1. monoclinic ordered LaP₀.₂₅As₀.₂₅Sb₀.₅ (P2/m, #10), +1% uniaxial strain along [001], other dimensions held: HISS+SOC calculated E_gap 0.00 eV
2. trigonal PtIr₂ (P3̄m1, #164): HISS+SOC calculated E_gap 0.00 eV
3. CuAuHg (F-43m): r2SCAN+rVV10 calculated E_gap 0.00 eV
4. NiV₂Se₄, (010) slab, about 8 Å thick, with Te for the outermost Se: r2SCAN (remark: doubtful: so small a gap may close between the k-points) calculated E_gap 0.02 eV
5. trigonal NbWMoS₆ (P3m1, #156): HSE06 calculated E_gap 0.00 eV
6. Cs2Zn25Te26 (P-4m2): HSE06 calculated E_gap 1.72 eV
7. trigonal ordered Na₀.₅Li₀.₅ScS₂ (P3m1, #156), -4.5% biaxial strain in the (0001) plane, other dimensions held: WC calculated E_gap 0.98 eV
8. monoclinic BaBi₂B₄O₁₀ (P2₁/c, #14): HSE06 calculated E_gap 4.70 eV
9. rhombohedral Zr₂Al₄C₅ (R3̄m, #166): r2SCAN+D4 calculated E_gap 0.00 eV
10. tetragonal Al₃P₂As (I4̄m2, #119): r2SCAN calculated E_gap 1.83 eV
11. spinel cadmium aluminum oxide: r2SCAN calculated E_gap 3.41 eV
12. hexagonal Y₃PtZn₃Si₂ (P6̄2m, #189), (101̄0) surface, 11.7 Å film: PBEsol calculated E_gap 0.00 eV
13. monoclinic CsAuSb₂ (C2/m, #12): HSE06 calculated E_gap 0.00 eV
14. rhombohedral Ti₃Ru₄Si (R3̄m, #166): HSE06 calculated E_gap 0.48 eV
15. hexagonal HfPdNiAl (P6₃mc, #186): AM05 calculated E_gap 0.00 eV
16. orthorhombic NaIn(TeO₃)₂ (Pbca, #61): r2SCANh calculated E_gap 4.31 eV